| Formula | Symmetry | System | Theory | Remark | Result |
|---|---|---|---|---|---|
| monoclinic As4 Ni2 Pd2 Ti1 Zr2 | Pm, No. 6 | mobile electrons | r²SCAN+SOC | The undoped crystal's own electrons and holes change the coefficient by 10 μV/K or more up to 10²¹ per cm³ at 300 K, up to 10²¹ at 600 K and up to 10²¹ at 900 K, and the second set's often at heavier doping and lower temperature too. Those values hang on the overlap, and on giving electrons and holes the same relaxation time. r2SCAN can close a real gap. HSE06 gives these bands no gap | maximum S²σ/τ at 300 K 8.0 ×10¹⁰ W/(m K² s); maximum S²σ/τ at 600 K 9.0 ×10¹⁰ W/(m K² s); maximum S²σ/τ at 900 K 4.9 ×10¹⁰ W/(m K² s) |
| NiAl(110)/AlTaO$_4$(010) junction | - | - | r²SCAN+rVV10 | this method failed a lab check: work of separation | work of separation (WoS) 1.12 J m⁻² |
| monoclinic cesium tetrafluoroarsenate(III) | P2$_1$, No. 4 | - | DFT (r2SCAN) | - | F$_{vib}$ including zero-point energy at 50 K 40 meV atom⁻¹; F$_{vib}$ including zero-point energy at 100 K 34 meV atom⁻¹; F$_{vib}$ including zero-point energy at 200 K 11 meV atom⁻¹; F$_{vib}$ including zero-point energy at 298 K -21 meV atom⁻¹; F$_{vib}$ including zero-point energy at 600 K -161 meV atom⁻¹; F$_{vib}$ including zero-point energy at 1000 K -403 meV atom⁻¹ |
| monoclinic ruthenium monosilicide | P2$_1$/c, No. 14 | same cell size and shape as FeSi | DFT-PBEsol | - | density of electronic states g(E) within roughly 0.2 eV on either side of the Fermi level 0.417 states/eV per atom |
| SrCaMgP2 | Cmc21 | - | r²SCAN+SOC | - | 900 K conductivity-to-relaxation-time ratio (undoped) 0.00073 ×10¹⁸ per Ω m s |
| rhombohedral As2 Te1 Zn1 | R3m, No. 160 | - | BEEF-vdW | - | arithmetic mean of the Voigt and Reuss shear moduli 20.87 GPa; VRH-averaged elastic modulus E 52.93 GPa; elastic modulus C$_{11}$ 74.25 GPa; elastic modulus C$_{12}$ 33.17 GPa; elastic modulus C$_{13}$ 18.86 GPa |
| Co3Al3Si | R-3m | - | DFT (r2SCAN) | - | R at λ = 450 nm 35 %; R at λ = 550 nm 46 %; R at λ = 633 nm 52 %; R at λ = 650 nm 54 % |
| monoclinic Ca2 Fe1 Mg1 O12 Si4 | C2, No. 5 | - | r²SCAN+U shifted to the HSE06 gap | - | RI at 589 nm (36° from the c axis) 1.71; refractive index n$_b$ at 589 nm 1.72; refractive index at 589 nm for light polarized at 52° to a 1.74 |